Calculated properties

Compound & Symmetry & Case & Functional & Result \\
\hline
Ba2HoCu3O6 & P4/mmm & - & r²SCAN & G 48.1 GPa; elastic modulus 125 GPa; Poisson ratio 0.30; density ρ 6.89 g/cm^3; K 96.6 GPa; universal elastic anisotropy (A_U) 1.6 \\
C₂₂H₂₀F₁₂HgN₄P₂ & P1̄, triclinic & - & r2SCAN + spin-orbit coupling & valence-band spin-splitting energy 0.00 meV; linear-in-k valence-band spin-splitting parameter 0.00 eV Å; spin-splitting energy ΔE (CB) 0.00 meV; spin-splitting parameter α of the conduction band 0.00 eV Å \\
Cs₂TlF₆ & Fm3̄m, cubic & - & r²SCAN & plasma frequency 0.62 eV; root-mean-square Fermi velocity 0.57 ×10⁵ m/s; ρ_0 × λ 78.0 ×10⁻¹⁶ Ω m²; spin polarization of the current -100 % \\
K4Au2PBi & Amm2 & -2% uniaxial strain along [100] & PET-OMAD-S (machine-learned potential) & elastic strain energy 0.518 meV per atom; uniaxial normal stress (compression negative) -0.218 GPa \\